First-principles data

## Cd2K3SbO6 [C2/m], V_Cd defect
r2SCAN with HSE06 band edges results
unpaired electrons (charge -1): 1
unpaired electrons (charge -2): 0.00

## Zr2GaC [R-3m]
r²SCAN results
quadrupole coupling size (Ga): 72.7 MHz
highest NQR line (Ga): 36.3 MHz
field gradient Vzz (C): 0.00 ×10²¹ V/m²

## ZnCuRhHf [I-4m2]
GGA-PBEsol results
formation energy: -0.43 eV per atom

## Cs6Br2Cl3F [C2/m]
r2SCAN+rVV10 shifted to the HSE06 gap results
refractive index at long wavelengths: 1.60
electronic permittivity: 2.54
refractive index at 589 nm: 1.61
birefringence at long wavelengths: 0.005
birefringence at 589 nm: 0.005
Abbe number: 45

## PdSrAs [P6_3/mmc]
r²SCAN results
formation energy: -1.08 eV per atom

## Ge/ZnS0.125Se0.625Te0.25 heterojunction on Ge(110)
HSE06 + spin-orbit coupling results
remark: this method failed a lab check: barrier for electrons
electron barrier from the first layer into the second: 0.100 eV

## FeP3O11 [C2/c], at 600 K
r2SCAN+U results
median speed (heat carriers along the worst direction): 1.4 km/s
median lifetime (heat carriers along the worst direction): 2.0 ps

## Sr3BN3 [P4/mmm]
HSE06 + spin-orbit coupling results
undoped Seebeck coefficient with scattering by density of states (900 K): -707 μV/K

## LaI2F [P6_3/mmc]
PBEsol, at the ground state's structure results
estimated depth of Ce³⁺'s 5d level below the conduction band: 0.30 eV

## Sn3WP6O24 [R3]
r²SCAN results
elastic constant (C11): 122 GPa
elastic constant (C12): 16.6 GPa
elastic constant (C13): 42.3 GPa
elastic constant (C33): 79.9 GPa
elastic constant (C44): 44.5 GPa
elastic constant (C14): -7.6 GPa

## Ba3GdB3O9 [R-3]
r²SCAN results
magnetic moment: 0.44 μB per atom

## AuPd2Te6 [P-31m], neutral Pd_Te defect, 27 atoms per supercell, pure elements as reference
GGA-PBEsol results
formation energy: 0.40 eV

## Ge0.4375Si0.5625/Si heterojunction on Si(001)
HSE06 + spin-orbit coupling results
electron barrier from the first layer into the second: -0.150 eV
hole barrier from the first layer into the second: 0.456 eV
calculated first layer's gap: 0.816 eV
calculated second layer's gap: 1.12 eV

## AgScTe2 [P-421m]
r2SCAN+rVV10 results
vibrational free energy (50 K): 20 meV/atom
vibrational free energy (100 K): 13 meV/atom
vibrational free energy (200 K): -15 meV/atom
vibrational free energy (298 K): -55 meV/atom
vibrational free energy (600 K): -221 meV/atom
vibrational free energy (1000 K): -501 meV/atom

## Y3LaC8 [Immm]
MACE-MPA-0 (machine-learned potential) results
bulk modulus: 103 GPa

## PuAm6O12 [R-3]
r²SCAN results
nearest neighbours (Pu–O): 2.18 Å
nearest neighbours (Am–O): 2.26 Å

## Nd3Ni6Si2 [Im-3m]
r²SCAN results
colour CIELAB (L*): 83
colour CIELAB (a*): 4
colour CIELAB (b*): 13
colour CIELAB (C*): 14

## InP0.75As0.25/In0.5Al0.5As0.75P0.25 heterojunction on InP(001)
HSE06 + spin-orbit coupling results
electron barrier from the first layer into the second: 0.446 eV
hole barrier from the first layer into the second: 0.049 eV
calculated first layer's gap: 1.094 eV
calculated second layer's gap: 1.588 eV

## Cs2TlIn3F12 [R-3m]
r²SCAN results
energy above hull: 15 meV/atom
cohesive energy: 3.98 eV/atom
density: 4.95 g/cm³
formation energy with spin-orbit coupling: -2.787 eV/atom

## α-arsenic, (0001)-plane biaxial strain: +2.4%
PBEsol+D3(BJ) results
lowest optical phonon at the zone centre (negative if imaginary): 126.8 cm⁻¹

## InP/Cd0.5Zn0.5Se heterojunction on InP(110)
HSE06 + spin-orbit coupling results
hole barrier from the first layer into the second: 0.431 eV
calculated first layer's gap: 1.38 eV
calculated second layer's gap: 1.75 eV

## Sr2YSbO6 [P21/c], La on Sr's site
r2SCAN with HSE06 band edges results
unpaired electrons (charge +1): 0.00
unpaired electrons (charge 0): 1
unpaired electrons (charge -1): 0.00

## Cu3CaGe4O12 [Im-3]
PBEsol+DMFT results
largest lasting moment of a d shell in the paramagnet: 0.860 μB
largest instantaneous moment of a d shell: 0.939 μB

## film of β-Ta2N (10-10) on tetragonal AgYTe2 (001)
r2SCAN+rVV10 with HSE06 band edges results
remark: this method failed a lab check: a barrier's change between two metals on one substrate
electron barrier: 0.31 eV
hole barrier: 1.13 eV

## film of ScB2 on Si (100)
r2SCAN with HSE06 band edges results
remark: this method failed its lab check
electron barrier: 0.23 eV
hole barrier: 0.89 eV

## V4O3F9 [P1]
HSE results
calculated least direct gap: 2.29 eV

## Sr2Ba2P2O [I4/mmm]
HSE06 + spin-orbit coupling results
undoped conductivity over relaxation time (a, 600 K): 4.3e-05 ×10¹⁸ per Ω m s
undoped conductivity over relaxation time (a, 900 K): 0.0041 ×10¹⁸ per Ω m s
undoped conductivity over relaxation time (c, 600 K): 9.4e-06 ×10¹⁸ per Ω m s
undoped conductivity over relaxation time (c, 900 K): 0.00088 ×10¹⁸ per Ω m s

## Hf2Nb2Al3 [P6/mmm]
HISS results
calculated band gap: 0.00 eV

## CuAu-ordered copper indium disulfide, Te_In defect, sublattice concentration 1/8
r2SCAN+D3(BJ) results
substitution energy: 3.42 eV

## C16H20N2O6 [P-1]
HSE results
calculated least direct gap: 4.42 eV
calculated band gap with spin-orbit coupling: 4.40 eV

## Zn4CuLa [P-6m2]
r²SCAN results
density: 7.41 g/cm³
energy above competing phases: 0 meV/atom
cohesive energy: 2.62 eV/atom
states at Fermi level: 0.41 per eV per atom

## diamond-cubic germanium [Fd-3m], Bi_Ge-As_Ge associate
HSE results
binding energy (positive if they attract) (As_Ge(+1) + Bi_Ge(+1) → As_Ge–Bi_Ge(+2)): -0.34 eV
binding energy (positive if they attract) (As_Ge(+1) + Bi_Ge(+1) + 2 e⁻ → As_Ge–Bi_Ge(0)): 0.52 eV